* V3NbO8 [Amm2]: r2SCAN+U theoretical Eg 0.54 eV
* Co4La3Si4 [Immm], (100) surface plane: r2SCAN meta-GGA E_vac − EF 3.57 eV
* Ga2RhLaSi [Imm2]: r2SCAN meta-GGA product of resistivity and electron mean free path along the least favourable axis 19.8 ×10⁻¹⁶ Ω m²
* CrAcOTe2 [C2/m]: r2SCAN meta-GGA D(EF) with spin-orbit interaction 0.14 per eV per atom
* TaS2I2 [C2/m]: HSE06 hybrid DFT theoretical minimum direct energy gap 2.39 eV
* Ho2CeCs2S6 [C2/m]: r2SCAN+rVV10 (remark: 4f levels left out) energy above the hull (EAH) 16 meV atom⁻¹, density ρ 4.53 g/cm3
* RbZn2HP2O8 [P-1], (010) surface plane, H-terminated, with ZnO2 beneath, from the bulk band edges: HSE06 hybrid DFT conduction band minimum below the vacuum level 1.47 eV
* AlY2MgN [P4/mmm], O substituting for N, 1 out of 8: MACE-MPA-0 (machine-learned potential) substitutional energy -3.03 eV
* Ag2KRbCl6 [P-1], P = 2 GPa: r2SCAN meta-GGA R at 589 nm 7.986 %, RI at 589 nm 1.242, k (589 nm) 0.610, RI at 193 nm 1.987, k (193 nm) 0.239
* FeCoAl2 [Fm-3m], at 15 GPa: r2SCAN meta-GGA average volume per atom 10.6 A^3/atom
* (ClF2)(AsF6) (difluorochloronium hexafluoroarsenate) [C2/c]: r2SCAN+rVV10 b-axis electron effective mass 4.2 m_e, effective mass of electrons at an angle of 13° to the crystallographic c axis 7.7 m_e, me* (13° from a*) 30 m_e
* SrF2(111) covered by Na(110): r2SCAN+rVV10 interfacial separation 2.49 angstrom
* HfPd14Ag [P4/mmm], neutral Pd vacancy (site 3 of 5), 32-atom cell: AM05 D(E) averaged from about 0.4 eV below to about 0.4 eV above EF 1.178 states/eV per atom
* SrGe4O9 [P321]: an estimate of Ce³⁺'s light (r2SCAN+U ΔSCF and a learned potential's force constants, scaled to measurement) predicted energy of the 5d–4f luminescence of Ce³⁺ 3.81 eV
* Al3AuTi2 [P6_3/mmc]: r2SCAN meta-GGA Vzz at the Ti nucleus -2.00 ×10²¹ V/m², (Vxx − Vyy)/Vzz at the Ti site 0.00, Ti NQCC (absolute value) 11.9 MHz, highest-frequency Ti NQR line 2.55 MHz, Vzz at the Al nucleus 0.38 ×10²¹ V/m², (Vxx − Vyy)/Vzz at the Al site 0.01
* MnPdAu4 [C2/m]: r2SCAN meta-GGA average volume per atom 16.9 A^3/atom
* ScMgON [P4/mmm]: r2SCAN meta-GGA ab-plane effective electron mass 0.20 m_e, electron effective mass along the c axis 6.0 m_e
* RhPoBr [C2/m], ultrathin sheet, 1-layer: PET-MAD-S 1.6+D3(BJ) (machine-learned potential) cleavage energy Ecl 0.41 J/m^2
* Cd2K2O3 [P2_1/c], conduction-band electrons: HSE06+SOC absolute Seebeck coefficient S(T = 600 K) at doping level N = 1e+18 cm⁻³ -424 uV/K, absolute Seebeck coefficient S(T = 600 K) at doping level N = 1e+19 cm⁻³ -233 uV/K, absolute Seebeck coefficient S(T = 600 K) at doping level N = 1e+20 cm⁻³ -82 uV/K
* C28H26N4NiS4 [P-1]: r2SCAN+rVV10 electron mass 20° off the [111] direction 10 m_e, electron mass 21° off the [11−1] direction 24 m_e
* bytízite (Cu3SbSe3): r2SCAN shifted to the HSE06 gap index of refraction along a at a wavelength of 589 nm 3.97, n (E ∥ b, λ = 589 nm) 4.29, index of refraction for c-polarized light (589 nm) 4.60
* Sn3TeSeS [P2_1/m]: r2SCAN+rVV10 elastic tensor component C11 30.3 GPa, elastic tensor component C12 23.4 GPa, elastic tensor component C13 22.5 GPa, elastic tensor component C22 67.3 GPa, elastic tensor component C23 19.9 GPa, elastic tensor component C33 45.1 GPa
* Pt2Mg8Ge [Immm]: r2SCAN meta-GGA Bader partial charge averaged over Mg sites 1.50 e, Bader partial charge averaged over Pt sites -4.45 e, Bader partial charge averaged over Ge sites -3.07 e
* I4/mcm Zr2Ni(110) on F-43m CdSe(100): r2SCAN+rVV10 (remark: this method failed a lab check: work of separation) interface separation energy 2.57 J/m^2